{"compound": "Sn3GeO8", "space_group": "Immm", "method": "r2SCAN", "specific heat capacity at room temperature [kJ/(kg K)]": 0.395}
{"compound": "alpha-cadmium diphosphide", "method": "r2SCAN", "specific heat capacity at room temperature [kJ/(kg K)]": 0.379}
{"compound": "Al2MgSe4", "space_group": "R-3m", "method": "r2SCAN+rVV10", "specific heat capacity at room temperature [kJ/(kg K)]": 0.404}
{"compound": "orthorhombic perovskite zinc metagermanate", "method": "r2SCAN", "specific heat capacity at room temperature [kJ/(kg K)]": 0.512}
{"compound": "zinc-blende GaAs", "space_group": "F-43m", "method": "r2SCAN", "specific heat capacity at room temperature [kJ/(kg K)]": 0.322}
{"compound": "3R-MoSe2", "space_group": "R3m", "method": "r2SCAN+rVV10", "specific heat capacity at room temperature [kJ/(kg K)]": 0.271}